| compound | space group | theory | remark | density of states within about 0.2 eV of the Fermi level [states/eV per atom] | largest spin moment on one atom [μB] | largest orbital moment on one atom, in size [μB] |
|---|---|---|---|---|---|---|
| Ni1 Sb2 U1 | No. 129 | PBEsol+SOC | not the ground state | 1.445 | 1.272 | 2.141 |